At the r2SCAN + SOC level, n-type carriers in Ba3CaBi2O9 [P-3m1] (remark: The undoped crystal's own electrons and holes change the coefficient by 10 μV/K or more up to 10¹⁸ per cm³ at 600 K and up to 10¹⁹ at 900 K, and the second set's often at heavier doping and lower temperature too. Those values hang on the gap, and on giving electrons and holes the same relaxation time. r2SCAN usually makes a gap too narrow. HSE06 gives these bands a gap of 1.38 eV) shows a (PF/τ)_max (300 K) of 2.0 ×10¹⁰ W/(m K² s), a (PF/τ)_max (600 K) of 5.4 ×10¹⁰ W/(m K² s) and a (PF/τ)_max (900 K) of 9.8 ×10¹⁰ W/(m K² s).
At the DFT-LDA level, ordered Sn0.5Ge0.5S0.25Se0.75 [I4/mmm] (pressurized to 2 GPa) shows a theoretical bandgap of 0.00 eV.
At the HSE level, CeAg2CuCl8 [P-1] shows a largest absolute integrated magnetization in any Cu atomic sphere of 0.64 μB.
At the PET-OMAD-S (machine-learned potential) level, CuSi2P3 [Imm2] shows a lowest zone-centre optic mode frequency (negative when imaginary) of 103.1 1/cm, an average κL at 300 K of 22.93 W/m-K and a κl,avg (300 K, no isotope scattering) of 23.25 W/m-K.
At the r²SCAN level, La3MgCu3 [Cmcm] shows a spectral width of the hyperbolic regime of 0.00 eV and an absorptive part ε2 of the interband dielectric function averaged from 800 to 2500 nm of 50.
At the r2SCAN+rVV10 level, HTeO3 [Pna21] shows an average QTAIM atomic volume of H of 1.6 Å^3, an average QTAIM atomic volume of Te of 12.3 Å^3 and an average QTAIM atomic volume of O of 14.3 Å^3.
According to r2SCAN + SOC, Rb2SiAs2 [Ibam] has an intrinsic Seebeck coefficient at 900 K of -116 μV/K.
According to r2SCAN+U, Sr2Cu(SeO3)2Cl2 [P21/c] has a magnitude of the Cl quadrupole coupling constant of 8.71 MHz and a highest nuclear quadrupole resonance frequency of chlorine of 4.78 MHz.
At the r²SCAN level, Pd5In [C2/m] (lattice fixed to that of Pd5Ag) shows a D(E) averaged from about 0.2 eV below to about 0.2 eV above EF of 0.763 states/eV per atom.
According to r²SCAN, Sr4PtZn3 [Pmm2] (remark: metallic, and in good metals electrons carry most of the heat) has a Pugh's ratio B/G of 2.15, a speed of longitudinal sound waves of 3.12 km s⁻¹, a speed of sound (transverse waves) of 1.67 km s⁻¹, an average sound velocity of 1.86 km s⁻¹, a T_Debye of 179 K and a κph,min of 0.37 W/m-K.
According to r²SCAN, Y4Al4O11 [Pm] has a maximum thickness-shear electromechanical coupling coefficient k² of 0.7 %, a largest thin-film piezoelectric coefficient e31,f of 0.56 C/m² and a maximum harvesting FOM (e31,f)²/(ε_0ε_r) of 1.8 GPa.
At the r2SCAN+U level, Ba4FeRuO8 [Cmmm] shows a u_rms(Ru) along a at 298 K of 0.057 Å, a r.m.s. amplitude of vibration of ruthenium parallel to the b axis at 298 K of 0.062 Å, an rms displacement of Ru along c at 298 K of 0.057 Å, a u_rms(O) along a at 298 K of 0.089 Å, a r.m.s. amplitude of vibration of oxygen parallel to the b axis at 298 K of 0.086 Å and an rms displacement of O along c at 298 K of 0.089 Å.